Computed values

Ac2AuRb3S4 in P2/m, no. 10 | r²SCAN | total magnetic moment 0.00 μB per formula unit
In2O3 in Pbcn, no. 60 | r²SCAN+rVV10 | total magnetic moment 0.00 μB per formula unit
Fe7In(P2O7)4 in P1 | r²SCAN+U | total magnetic moment 0.00 μB per formula unit
Ba12O28Ru3W in P-1, no. 2 | r²SCAN (remark: the magnetic order is undecided) | total magnetic moment 2.00 μB per formula unit
Ag5Ni4 in I4/mmm, no. 139 | GGA-PBEsol (remark: another spin order may be lower) | total magnetic moment 1.34 μB per formula unit
MnRh2Si2 in Pnma, no. 62 | r²SCAN | total magnetic moment 0.00 μB per formula unit
Mn2O6Pb in P-31m, no. 162 | r²SCAN+U | total magnetic moment 6.00 μB per formula unit
Fe3Ga2 in I4/mmm, no. 139 | r²SCAN | total magnetic moment 7.51 μB per formula unit
ILaNiO6 in P312, no. 149 | LDA+U (remark: other calculations of this phase find no net moment) | total magnetic moment 2.00 μB per formula unit
CoNi3 in I4/mmm, no. 139 | r²SCAN | total magnetic moment 4.05 μB per formula unit
double perovskite IrLa2O6Zn | r²SCAN (remark: the magnetic order is undecided) | total magnetic moment 1.0 μB per formula unit
ClGaHgS2 in I-4, no. 82 | r²SCAN+rVV10 | total magnetic moment 0.00 μB per formula unit